First-principles data

InGa4AlSb6 in P2, neutral In interstitial, 24-atom cell
functional: r²SCAN
max. displacement of host atoms: 2.955 Å

Al3GaIn2As6 in P3m1, neutral arsenic self-interstitial, 36-atom cell
functional: r²SCAN
max. displacement of host atoms: 1.168 Å